Calculated properties

Formula, Space group, Functional, Tuned share of exact exchange at short range [%], Spread of the Wannier function that it's tuned on [Å²]
CuPt-ordered GaAlAs2, R3m, an optimally tuned hybrid (PBE-based), 30.8, 3.01